Calculated properties

FrHO (space group Cmc2_1)
functional: r2SCAN
unit-cell volume: 239.3 Å³
number of formula units Z: 4

HfTa3Si2 (space group Fmm2)
functional: LDA
unit-cell volume: 385.1 Å³
number of formula units Z: 4

KPt2S6Sc (space group P-31m)
functional: r2SCAN+rVV10
unit-cell volume: 243.4 Å³
number of atoms in the cell: 10

tetragonal LaVO4 (space group I41/amd)
functional: HSEsol
unit-cell volume (24 atoms): 354.2 Å³
volume per atom: 14.76 Å³